DFT results

- pyrochlore Gd2Pd2O7, 155Gd Mössbauer spectrum: DFT-r2SCAN Gd isomer shift relative to the SmPd3 source 0.50 mm/s, Gd quadrupole coupling constant -8.88 mm/s, electric field gradient V_zz at Gd -20.2 ×10²¹ V/m², electric field gradient asymmetry η at the gadolinium nucleus 0.00